First-principles data

Task: estimate the DFT-r2SCAN result for RaSrTa4N8 in P-31m.
Answer: volume per atom 17.2 A^3/atom

Task: estimate the r²SCAN+U result for NaNpTaO6 in P-31c.
Answer: occupation n_6d per Np atom 1.6, neptunium 6d band centre (filled states only, valence band top at zero) -3.54 eV, occupation n_5f per Np atom 3.5, neptunium 5f band centre (filled states only, valence band top at zero) -1.51 eV, occupation n_5d per Ta atom 2.3 and tantalum 5d band centre (filled states only, valence band top at zero) -3.57 eV

Q: What does r²SCAN+rVV10 give for VOF3 in P2_1/c?
A: The second-order elastic constant C46 is 1.0 GPa.

Task: estimate the DFT-r2SCAN result for GaNbO4 in P2/c.
Answer: low-frequency dielectric constant 24.9

Task: estimate the DFT-r2SCAN result for MgAu2Zn2 in I4/mmm.
Answer: magnitude of the Zn quadrupole coupling constant 2.44 MHz and frequency of the uppermost Zn NQR line 0.732 MHz

Q: What does DFT-r2SCAN give for Pu5Ir3 in I4/mcm?
A: The interband part of Im ε(ω) at a photon energy of 3 eV is 19 and the interband part of Im ε(ω) at a photon energy of 5 eV is 11.

Task: estimate the DFT-r2SCAN result for amorphous Si3N4 on monolayer MoS2 (remark: a learned potential made the glass; this method failed its lab check).
Answer: ρ (insulator) 2.773 g/cm³ and electronic dielectric constant of the gate insulator 3.871

Q: What does HSE06 with spin-orbit coupling give for SnGeTe2 in Cm?
A: The ΔEg (smallest vertical gap minus band gap, HSE06 with SOC) is 0.08 eV and the SOC-induced band gap narrowing (HSE06) is 0.14 eV.

Task: estimate the r²SCAN+U result for KCo3Ru4O12 in Im-3.
Answer: crystallographic density Dx 6.49 g/cm³, ΔE vs. competing phases 29 meV atom⁻¹ and D(EF) 0.25 per eV per atom

Q: What does r²SCAN + SOC give for In2SiClF5 in I4mm?
A: The spin splitting ΔEVB is 0.00 meV and the conduction-band spin splitting is 0.00 meV.

Task: estimate the DFT-r2SCAN result for a random alloy of Ag1.267Cu0.733ZnSnS4 in I-42m.
Answer: volume per atom 21.7 A^3/atom

Task: estimate the r²SCAN and r²SCAN+rVV10 result for BiAuSeS in R3m.
Answer: low-frequency dielectric constant 29.7

Q: What does HSE12 give for Ag2In2SeS3 in C2?
A: The volume per atom is 25.5 A^3/atom.

Task: estimate the r²SCAN+rVV10 result for SrCeCuSe2S in Cmcm.
Answer: principal component of the electric field gradient at the strontium site -2.63 ×10²¹ V/m², EFG asymmetry (Sr) 0.82, magnitude of the Sr quadrupole coupling constant 19.4 MHz, frequency of the uppermost Sr NQR line 3.06 MHz, principal component of the electric field gradient at the copper site -0.85 ×10²¹ V/m² and EFG asymmetry (Cu) 0.21

Task: estimate the DFT-r2SCAN result for SnGe3 in P-4m2.
Answer: DOS at EF with SOC 0.03 per eV per atom

Q: What does DFT (LDA) give for Hf2ZrS4Se2 in P3m1?
A: The average electron effective mass is 0.54 m0.

Q: What does HSEsol give for a 2D sheet of HfTaS3Se in Pm (1L nanosheet) (remark: doubtful)?
A: The vacuum work function is 5.23 eV.

Q: What does HSE06 + SOC give for n-type conduction in BaMo2O5(SeO3)2 in Cmc2_1?
A: The thermoelectric power at 300 K and a carrier density of 1e+18 cm⁻³ is -625 uV/K, the thermoelectric power at 300 K and a carrier density of 1e+19 cm⁻³ is -427 uV/K, the thermoelectric power at 300 K and a carrier density of 1e+20 cm⁻³ is -234 uV/K and the thermoelectric power at 300 K and a carrier density of 1e+21 cm⁻³ is -67 uV/K.

Q: What does DFT (LDA) give for VNIBr3 in P-1?
A: The frequency of the lowest Γ-point optical mode (negative values denote imaginary frequencies) is 40.20 cm-1.

Q: What does DFT-r2SCAN give for Y3Mg3RhCuGa in P-6?
A: The Mg–Cu nearest-neighbor distance is 2.69 Å, the Mg–Ga nearest-neighbor distance is 2.89 Å and the Y–Rh nearest-neighbor distance is 2.92 Å.

Q: What does r²SCAN shifted to the HSE06 gap + SOC give for Bi2ZnSnO6 in P2_1/c?
A: The long-wavelength refractive index is 2.42, the high-frequency dielectric constant is 5.86, the n at 589 nm is 2.55, the long-wavelength refractive-index anisotropy is 0.052, the birefringence at 589 nm is 0.060 and the νd is 15.

Q: What does r²SCAN+rVV10 give for C8H12N2O2 in P2_1/c?
A: The bulk-to-shear modulus ratio is 2.24, the compressional wave velocity is 3.97 km s⁻¹, the transverse sound velocity is 2.10 km s⁻¹, the mean acoustic wave velocity is 2.35 km s⁻¹, the Debye temperature (ΘD) is 349 K and the minimum lattice thermal conductivity is 1.1 W/mK.

Task: estimate the DFT-r2SCAN result for MgIr2Al2 in P4/mbm.
Answer: Ir–Al nearest-neighbor distance 2.53 Å and Mg–Al nearest-neighbor distance 2.82 Å

Q: What does r²SCAN+rVV10 give for TiN (100) (Fm-3m) deposited on MoP2 (010) (Cmc2_1)?
A: The ideal work of separation (W_sep) is 1.16 J/m2, the minimum interfacial distance is 2.44 Å and the ΔΦ (TiN relative to MoP2) is -2.12 eV.

Task: estimate the r²SCAN+U result for CrAsO4 in Cmmm (remark: without LO-TO splitting).
Answer: highest phonon wavenumber at q = 0 (without LO–TO splitting) 817 cm-1

Q: What does r²SCAN+rVV10 give for InSb2Se in Cm?
A: The 5s-projected local density of states at the Fermi level per eV per indium atom is 0.18, the 5p-projected local density of states at the Fermi level per eV per indium atom is 0.13, the 5s-projected local density of states at the Fermi level per eV per antimony atom is 0.029, the 5p-projected local density of states at the Fermi level per eV per antimony atom is 0.19 and the 4p-projected local density of states at the Fermi level per eV per selenium atom is 0.17.

Task: estimate the DFT-r2SCAN result for AgAl in P-6m2.
Answer: interband part of Im ε(ω) at a photon energy of 0.5 eV 32, interband part of Im ε(ω) at a photon energy of 0.75 eV 31, interband part of Im ε(ω) at a photon energy of 1 eV 46, interband part of Im ε(ω) at a photon energy of 1.25 eV 44, interband part of Im ε(ω) at a photon energy of 1.5 eV 42 and interband part of Im ε(ω) at a photon energy of 2 eV 36

Task: estimate the DFT-r2SCAN result for NbPtPd4 in P2/m.
Answer: volume per atom 15.3 A^3/atom

Task: estimate the DFT-r2SCAN result for MgZn in Pmma.
Answer: volume per atom 17.3 A^3/atom

Q: What does r²SCAN+U+rVV10 give for NaCdCrCl6 in P-31c?
A: The magnetic moment per atom is 0.00 μB per atom.

Q: What does r²SCAN with HSE06 band edges give for Tb on Mg's site in MgBeO2 in Pna21 (in the growth that favours it most) (remark: further charges may be stable)?
A: The charge-state +1 formation energy (EF at the VB maximum) is -3.26 eV and the charge-state 0 formation energy (EF at the VB maximum) is 2.66 eV.

Task: estimate the DFT-r2SCAN result for InGa2AlSb4 in Amm2 (-1% equibiaxial strain in (100)).
Answer: frequency of the lowest Γ-point optical mode (negative values denote imaginary frequencies) 36.01 cm-1